DFT results

Q: What does r2SCAN with HSE06 band edges give for Cl on O's site in La2Zr2O7 in C2/m (site 2c at 0 0 0.5)?
A: The ε(0/+) − Ev is 4.73 eV, the Ec − ε(0/+) is 0.91 eV, the ε(-/0) − Ev is 5.01 eV and the Ec − ε(-/0) is 0.62 eV.

Q: What does HSE give for a tellurium antisite on the magnesium site (Te_Mg) in rhombohedral Mg3TeO6 in R3, #146 (Wyckoff position 3a (0, 0, 0.21))?
A: The ε(0/2+) − Ev is 3.72 eV and the Ec − ε(0/2+) is 1.31 eV.

Task: estimate the r2SCAN with HSE06 band edges result for Cr on Zn's site in orthorhombic ZnGeN2 in Pna21.
Answer: ε(+/2+) − Ev 1.27 eV, Ec − ε(+/2+) 1.98 eV, ε(0/+) − Ev 2.40 eV and Ec − ε(0/+) 0.85 eV

Task: estimate the r2SCAN+rVV10 with HSE06 band edges result for Mg vacancy in MgGa2Se2S2 in R-3m.
Answer: ε(2-/-) − Ev 1.25 eV and Ec − ε(2-/-) 1.13 eV

Task: estimate the r2SCAN with HSE06 band edges result for a lithium antisite on the holmium site (Li_Ho) in trigonal HoLi3Sb2 in P-3m1, #164 (remark: further charges may be stable; 4f levels left out).
Answer: ε(-/0) − Ev 0.01 eV, Ec − ε(-/0) 0.13 eV, ε(2-/-) − Ev 0.02 eV and Ec − ε(2-/-) 0.12 eV

Task: estimate the r2SCAN with HSE06 band edges result for a fluorine atom occupying an oxygen lattice site (F_O) in pucherite (VBiO4) (8d: 0.15, 0.31, 0.04).
Answer: ε(0/+) − Ev 2.54 eV and Ec − ε(0/+) 1.19 eV

Q: What does r2SCAN with HSE06 band edges give for a selenium atom occupying an antimony lattice site (Se_Sb) in cubic FeNbSb in F-43m, #216?
A: The ε(0/+) − Ev is 1.26 eV and the Ec − ε(0/+) is 0.00 eV.

Task: estimate the DD-RSH-CAM result for a bismuth atom occupying a lead lattice site (Bi_Pb) in orthorhombic PbIBr in Pnma, #62 (remark: further charges may be stable).
Answer: ε(-/+) − Ev 2.61 eV, Ec − ε(-/+) 1.02 eV, ε(3-/-) − Ev 2.91 eV and Ec − ε(3-/-) 0.71 eV

Q: What does r2SCAN with HSE06 band edges give for a cerium atom occupying a strontium lattice site (Ce_Sr) in tetragonal TiSrO3 in I4/mcm, #140 (remark: further charges may be stable; By its imaginary polar vibration the perfect crystal would distort at 0 K, and these numbers are for the undistorted form)?
A: The ε(+/2+) − Ev is 1.98 eV and the Ec − ε(+/2+) is 1.41 eV.

Q: What does HSE give for Tl on Pb's site in PbTeO3 in P41?
A: The ε(-/+) − Ev is 1.36 eV and the Ec − ε(-/+) is 2.46 eV.

Task: estimate the HSE result for Pd on Zr's site in amorphous ZrO2 (mean over sites) (remark: this method failed its lab check; a learned potential made the glass).
Answer: ε(0/+) − Ev 1.12 eV, Ec − ε(0/+) 4.09 eV, ε(-/0) − Ev 1.85 eV, Ec − ε(-/0) 3.36 eV, ε(2-/-) − Ev 2.06 eV and Ec − ε(2-/-) 3.15 eV

Q: What does r2SCAN with HSE06 band edges give for an iron atom occupying a tantalum lattice site (Fe_Ta) in orthorhombic Ta3N5 in Cmcm, #63 (at (0, 0.13, 0.56), Wyckoff 8f) (remark: further charges may be stable)?
A: The ε(3-/2-) − Ev is 2.23 eV and the Ec − ε(3-/2-) is 0.01 eV.

Task: estimate the r2SCAN+rVV10 with HSE06 band edges result for aluminum at an interstitial site (Al_i) in zinc-blende InAs (remark: further charges may be stable).
Answer: ε(2+/3+) − Ev 0.39 eV and Ec − ε(2+/3+) 0.03 eV

Task: estimate the r2SCAN+rVV10 with HSE06 band edges result for a phosphorus atom occupying a sulfur lattice site (P_S) in monoclinic SiS2 in P21/c, #14 (crystallographic site 4e, x/a = 0.25, y/b = 0.14, z/c = 0.49).
Answer: ε(0/+) − Ev 1.10 eV, Ec − ε(0/+) 2.99 eV, ε(-/0) − Ev 2.24 eV and Ec − ε(-/0) 1.84 eV

Task: estimate the HSE result for interstitial P in bixbyite In2O3 in Ia-3.
Answer: ε(+/2+) − Ev 2.50 eV, Ec − ε(+/2+) 0.10 eV, ε(0/+) − Ev 2.57 eV and Ec − ε(0/+) 0.03 eV

Q: What does r2SCAN with HSE06 band edges give for an iron atom occupying a lithium lattice site (Fe_Li) in tetragonal Li8N2Se in I41md, #109 (Wyckoff position 4a (0, 0, 0.42))?
A: The ε(2+/3+) − Ev is 0.41 eV, the Ec − ε(2+/3+) is 2.59 eV, the ε(+/2+) − Ev is 0.84 eV, the Ec − ε(+/2+) is 2.16 eV, the ε(0/+) − Ev is 1.62 eV and the Ec − ε(0/+) is 1.38 eV.

Q: What does DD-RSH-CAM give for hydrogen at an interstitial site (H_i) in trigonal BaGe4O9 in P321, #150 (remark: The perfect crystal gains by a distortion that a defect or a carrier set off in another calculation, so it is probably unstable at 0 K, and these numbers are for the undistorted form)?
A: The ε(-/+) − Ev is 5.92 eV and the Ec − ε(-/+) is 1.59 eV.

Task: estimate the r²SCAN result for the lithium-lithium pair (Li_Be–Li_Be) in wurtzite BeO.
Answer: ε(2-/-) − Ev 1.48 eV

Q: What does HSE give for a carbon atom occupying an oxygen lattice site (C_O) in orthorhombic NiBaO2 in Cmcm, #63 (remark: further charges may be stable)?
A: The ε(-/0) − Ev is 1.34 eV and the Ec − ε(-/0) is 1.34 eV.

Task: estimate the r2SCAN with HSE06 band edges result for a lithium atom occupying a zinc lattice site (Li_Zn) in trigonal Zn2MgN2 in P-3m1, #164.
Answer: ε(-/0) − Ev 0.01 eV and Ec − ε(-/0) 1.44 eV

Q: What does DD-RSH-CAM give for the oxygen vacancy (V_O) in triclinic C14H13N5O5 in P-1, #2 (2i Wyckoff site with reduced coordinates (0.38, 0.73, 0.93)) (remark: further charges may be stable)?
A: The ε(0/+) − Ev is 0.85 eV and the Ec − ε(0/+) is 3.11 eV.

Q: What does HSE give for Se on Mo's site in MoSeS in P-3m1?
A: The ε(-/0) − Ev is 0.68 eV and the Ec − ε(-/0) is 0.58 eV.

Task: estimate the r2SCAN with HSE06 band edges result for a fluorine atom occupying an oxygen lattice site (F_O) in α-Sr3P2O8 in R-3m, #166 (on the 6c site with fractional coordinates (0, 0, 0.33)) (remark: further charges may be stable).
Answer: ε(-/+) − Ev 4.94 eV and Ec − ε(-/+) 2.50 eV

Q: What does HSE give for the tin vacancy (V_Sn) in orthorhombic SnAg2Se2S in Cmc21, #36?
A: The ε(+/2+) − Ev is 0.15 eV, the Ec − ε(+/2+) is 0.67 eV, the ε(0/+) − Ev is 0.18 eV, the Ec − ε(0/+) is 0.63 eV, the ε(-/0) − Ev is 0.38 eV and the Ec − ε(-/0) is 0.44 eV.